First-principles data

Formula; Symmetry; Case; Theory; Remark; Result
PdRh2Sc3; P4/mmm; -; DFT-r2SCAN; -; "elastic shear modulus 50.6 GPa; tensile modulus 135 GPa; Poisson's ratio (μ) 0.34; crystal density 7.28 g/cm³; K 139 GPa; universal elastic anisotropy (AU) 0.15"
NbTiSc2N4; P2/m; -; DFT-r2SCAN; -; "width of the hyperbolic region 0.18 eV; mean imaginary part of the interband dielectric function from 800 to 2500 nm 14"
BiInPt2Ti2; I-42d; -; DFT-r2SCAN; -; "rms vibrational amplitude of bismuth in the c direction at 298 K 0.075 angstrom; root mean square atomic displacement (Bi, ⊥ c, 298 K) 0.073 angstrom"
CaSc5Zn6; Immm; -; DFT-r2SCAN; -; "shortest Sc–Zn distance 2.81 angstrom; shortest Ca–Zn distance 3.05 angstrom"
MgFeAs2O7; P21/c; -; DFT-HSE06; -; calculated minimum vertical gap between the valence and conduction bands 2.66 eV
Sb2(SO4)3; P21/c; F on O's site, site 4e at 0.09 0.55 0.24, in the growth that favours it most; r²SCAN with HSE06 band edges; -; defect formation energy with EF halfway between the VBM and CBM 0.72 eV
Ba2Cu2AmNbO8; P4/mmm; -; DFT-r2SCAN; -; "Cu-projected spin moment magnitude from a calculation with spin-orbit coupling 0.41 μB; Am-projected spin moment magnitude from a calculation with spin-orbit coupling 5.17 μB"
AcCsSe2; P63/mmc; +0.8% biaxial strain parallel to (11-20); DFT-r2SCAN; -; "lowest optical-branch frequency at the BZ center (negative for an imaginary mode) 24.43 cm-1; average electronic part of the relative permittivity 4.439; isotropically averaged refractive index n(λ → ∞) 2.107"
CaGa2SiN4; I-42m; -; HISS+SOC; -; "calculated smallest valence-to-conduction band gap at the same k-point 4.332 eV; hole conductivity effective mass (directional harmonic mean) 0.894 m0"
Pd3SeS5; P3m1; -; rVV10; -; lowest optical-branch frequency at the BZ center (negative for an imaginary mode) 37.61 cm-1
PdCaP2O6; R3; -; WC; -; electron effective mass 0.63 m0
PdCaTeO6(10-12) surface; P-31c; terminated by 2 O, with 2 O and PdTe beneath, from the bulk band edges; DFT-HSE06; -; surface electron affinity (EA) 4.75 eV
SnZn5Ti2; Pbam; -; DFT-r2SCAN; -; volume per atom 15.6 A^3/atom
Ga4Ag5Ba2; Fmmm; -; DFT-r2SCAN; -; "ε2^inter(0.5 eV) 59; ε2^inter(0.75 eV) 44; ε2^inter(1 eV) 40; ε2^inter(1.25 eV) 33; ε2^inter(1.5 eV) 26; ε2^inter(2 eV) 15"
PdCa2O4; Pbam; point defect C_O, 4g, (x, y, z) = (0.21, 0.05, 0), μi fixed by the compound's decomposition phases; r²SCAN with HSE06 band edges; further charges may be stable; ΔEf(q = 0) with the Fermi energy at the VBM 7.18 eV
ZnBaOTe; P63mc; -; r²SCAN+rVV10; -; "average net Bader charge per Ba atom 1.50 e; average net Bader charge per Zn atom 0.78 e; average net Bader charge per O atom -1.37 e; average net Bader charge per Te atom -0.90 e"
Sr2AuSbO6; C2/m; on the lattice of Sr2AuBiO6; DFT-PBEsol; -; calculated smallest valence-to-conduction band gap at the same k-point 1.765 eV
LaFeSi2; C2/m; -; DFT-r2SCAN; -; density of states within about 0.4 eV of the Fermi energy 0.731 states/eV per atom
Be2ZnS3; Cmc21; -; DD-r²SCANH with spin-orbit coupling; -; calculated E_gap 5.33 eV
Mg2AgH5; Cmcm; -; optB88-vdW; -; calculated E_gap 1.02 eV
BaLaFeNbO6; I-4; -; r²SCAN+U; -; electron effective mass 2.40 m0
C14H14CdCl2N2O4; P-1; -; r²SCAN + SOC; -; SOC-corrected r2SCAN band gap 3.15 eV
MgHgZnS3; Cm; -; DFT-r2SCAN; -; formation energy -0.95 eV atom⁻¹
Ca2CuFeO3S; P4/nmm; (100) surface, ending in Ca2CuFeO3S over Ca2CuFeO3S, from the bulk band edges; DFT-r2SCAN; -; surface ionization potential 3.81 eV